Simulation summary

## tetragonal CsClF (space group I4/mmm)
r2SCAN+rVV10 results
unit cell volume (12 atoms): 333.2 Å³

## orthorhombic ZrTi₂Co₆Ge₃ (space group Immm)
GGA-PBEsol results
unit-cell volume (24 atoms): 299.3 Å³

## Ce2O3 (space group P-3m1)
r2SCAN+D3 results
cell volume V (Z = 1): 77.90 Å³
volume per atom: 15.58 Å³

## trigonal CoC₆N₆H₃ (space group P3̄1m)
PET-OMat-S (machine-learned potential) results
unit cell volume: 204.3 Å³
number of atoms in the cell: 16

## C11H8ClN3O (space group P-1)
r2SCAN+rVV10 results
volume of the unit cell: 479.0 Å³
number of formula units Z: 2

## tetragonal Mg₄RhNi (space group I422)
r²SCAN results
cell volume V: 211.0 Å³
number of formula units Z: 2

## HfZrO₄ (space group Cmmm)
PET-OMAD-S (machine-learned potential) results
conventional cell volume (12 atoms): 150.5 Å³
volume per atom: 12.54 Å³

## MoCo3Si5 (space group P3m1)
r2SCAN+rVV10 results
unit-cell volume: 117.0 Å³
number of formula units Z: 1
volume per atom: 13.00 Å³

## monoclinic TlCaVO₄ (space group P2₁/m)
r2SCAN+rVV10 results
cell volume V (14 atoms): 237.3 Å³
volume per atom: 16.95 Å³

## monoclinic ZrCu (space group Cm)
r2SCAN+rVV10 results
cell volume: 274.7 Å³
number of atoms in the cell: 16
volume per atom: 17.17 Å³

## cubic UN (space group Fm3̄m)
PET-OMATPES (a learned potential that was trained on r2SCAN), at its own relaxed structure and not DFT's results
unit-cell volume: 115.7 Å³
number of formula units Z: 4

## orthorhombic HfVAl₂N₂ (space group Amm2)
HSE results
conventional cell volume: 147.2 Å³
number of atoms in the cell: 12

## tetragonal SrReSi (space group P4/nmm)
r²SCAN results
volume of the unit cell: 146.6 Å³
number of atoms in the cell: 6

## hexagonal ScGa₂ (space group P6/mmm)
HSE results
volume of the unit cell (Z = 1): 52.55 Å³

## RbCrVCl6 (space group P-31c)
GGA-PBEsol results
conventional cell volume (18 atoms): 489.0 Å³
volume per atom: 27.17 Å³

## orthorhombic AgScVSe₄ (space group Imma)
r2SCAN+rVV10 results
unit cell volume (Z = 4): 641.5 Å³
volume per atom: 22.91 Å³